First-principles data

| compound | space group | method | result |
|---|---|---|---|
| 2H-tungsten sulfoselenide | - | optB86b-vdW | volume of the unit cell (6 atoms) 115.4 Å³; volume per atom 19.24 Å³ |
| BaNb2O6 | Pbcn | r2SCAN meta-GGA | cell volume (Z = 4) 529.9 Å³; volume per atom 14.72 Å³ |
| CaRhN | P4/mmm | r2SCAN meta-GGA | unit cell volume 48.27 Å³; number of atoms in the cell 3 |
| NiCu$_{3}$Ag$_{2}$ | P$\bar{3}$m1 | r2SCAN meta-GGA | volume of the conventional unit cell (Z = 1) 80.11 Å³; volume per atom 13.35 Å³ |
| Y$_{2}$NS | R$\bar{3}$m | r2SCAN meta-GGA | volume of the unit cell (hexagonal axes, Z = 3) 212.6 Å³ |
| FeVO$_{3}$ | P$\bar{1}$ | r2SCAN+U | cell volume V (Z = 2) 103.9 Å³; volume per atom 10.39 Å³ |
| BaSe3 | Aea2 | PET-OMAD-S (machine-learned potential) | volume of the unit cell 492.5 Å³; number of formula units Z 4 |
| BaCu$_{4}$As$_{3}$ | P4/mmm | r2SCAN meta-GGA | volume of the unit cell 150.8 Å³; number of atoms in the cell 8 |
| Y$_{5}$CSe$_{4}$ | I4/m | SevenNet-0 (machine-learned potential) | conventional cell volume 455.6 Å³; number of atoms in the cell 20 |
| CsKSnSeS$_{2}$ | C2/m | r2SCAN+rVV10 | cell volume (24 atoms) 802.6 Å³ |
| CaLuMg$_{2}$Ni$_{8}$ | R3m | r2SCAN meta-GGA | unit cell volume (hexagonal axes, Z = 3) 494.6 Å³ |
| GaAlAsSb | R3m | optB88-vdW | cell volume (hexagonal axes) 330.1 Å³; number of formula units Z 3 |